According to DFT-r2SCAN, BaNiF4 (space group Cmc21) has a volume of the conventional unit cell (Z = 4) of 347.0 Å³ and a volume per atom of 14.46 Å³.

At the DFT-r2SCAN level, GaInNSb (space group #156) shows a volume of the conventional unit cell of 86.81 Å³, a number of formula units Z of 1 and a volume per atom of 21.70 Å³.

At the DFT-HSE06 level, CaPtFeSi2 (space group I-4m2) shows a unit-cell volume of 159.9 Å³ and a number of formula units Z of 2.

According to DFT (LDA), Ba2O6ScTi (space group #225) has a unit-cell volume (Z = 4) of 518.7 Å³.

At the r2SCAN0 level, Ba3Gd2P4S16 (space group Pbcn) shows a conventional cell volume (Z = 4) of 2558 Å³.

According to r2SCAN-L, Ni2In-type strontium difluoride has a volume of the unit cell (Z = 2) of 84.06 Å³.

According to DFT (LDA), GeBi2Sb2Se7 (space group P-3m1) has a cell volume (Z = 1) of 308.1 Å³ and a volume per atom of 25.68 Å³.

According to PBE+D3(BJ), AlGa3In4S4Se4 (space group #6) has a volume of the unit cell of 404.4 Å³, a number of atoms in the cell of 16 and a volume per atom of 25.28 Å³.

At the r2SCAN+rVV10 level, orthorhombic strontium zirconium trioxide (space group #62) shows a unit cell volume of 275.6 Å³ and a number of formula units Z of 4.

At the DFT-r2SCAN level, Ga2S3 (digallium trisulfide) (space group #12) shows a conventional cell volume of 389.8 Å³ and a number of atoms in the cell of 20.

At the SevenNet-l3i5 (machine-learned potential) level, Cr3N7Zr4 (space group #12) shows a conventional cell volume of 305.6 Å³ and a number of atoms in the cell of 28.

According to r2SCAN+rVV10, Ni2STe (space group #1) has a cell volume of 1362 Å³ and a number of formula units Z of 20.

According to r2SCAN+SOC, MgY2 (space group #123) has a volume of the conventional unit cell of 178.6 Å³ and a number of formula units Z of 2.

At the optB88-vdW level, AsAuIn2S2 (space group #119) shows a cell volume V (Z = 2) of 323.6 Å³ and a volume per atom of 26.96 Å³.

According to MACE-MPA-0 (machine-learned potential), Hf3Mo2C2N3 (space group R3m) has a volume of the unit cell (hexagonal axes, 30 atoms) of 338.9 Å³ and a volume per atom of 11.30 Å³.

At the DFT-r2SCAN level, AgF6Ru (space group #163) shows a unit cell volume of 235.2 Å³ and a number of atoms in the cell of 16.

At the r2SCAN+U level, CrMn4O8 (space group #12) shows a cell volume V (Z = 2) of 297.7 Å³.

At the DFT-r2SCAN level, HfMgSc (space group #129) shows a volume of the conventional unit cell of 137.8 Å³ and a number of atoms in the cell of 6.

According to DFT-r2SCAN, Al3RhY10 (space group #194) has a unit cell volume (28 atoms) of 772.8 Å³.

According to PET-OMat-S (machine-learned potential), AgCuS2 (space group #14) (remark: doubtful: it relaxed to a cell whose proportions differ from the given one's by over 8%) has a conventional cell volume (Z = 2) of 150.1 Å³.

According to DFT-r2SCAN, Al3Rh (space group #194) has a unit cell volume of 121.4 Å³, a number of formula units Z of 2 and a volume per atom of 15.18 Å³.

According to DFT-PBEsol, AgCuO4Sc2 (space group #10) has a volume of the unit cell (Z = 1) of 104.3 Å³.

According to Stillinger-Weber (force field), SSeZn2 (space group #160) has a unit cell volume (hexagonal axes, 12 atoms) of 257.1 Å³.

According to r2SCAN+D4, H6O2P2 (space group #67) has a unit cell volume of 367.2 Å³, a number of atoms in the cell of 40 and a volume per atom of 9.180 Å³.

According to DFT-HSE06, AuIrTa (space group #44) has a cell volume V of 96.76 Å³ and a number of atoms in the cell of 6.

According to DFT-HSE06, Li2CdSiSe2Te2 (space group Fmm2) has a unit-cell volume of 866.0 Å³ and a number of formula units Z of 4.

According to GFN1-xTB (tight binding), CuAu-ordered Ga2PAs (space group P-4m2) has a unit-cell volume of 92.64 Å³ and a number of formula units Z of 1.

According to DFT-r2SCAN, Cu2MgZr2 (space group #127) has a cell volume V (10 atoms) of 180.6 Å³.

At the DFT-PBE level, Cd2Pt (space group #225) shows a unit cell volume of 268.2 Å³ and a number of atoms in the cell of 12.

According to optB86b-vdW, GeVW (space group #107) has a unit cell volume (Z = 2) of 87.38 Å³.

According to DFT-r2SCAN, AgAl2Cr (space group #129) has a volume of the unit cell (8 atoms) of 125.8 Å³.

At the DFT-r2SCAN level, AlAuHf (space group #216) shows a unit cell volume of 242.8 Å³ and a number of atoms in the cell of 12.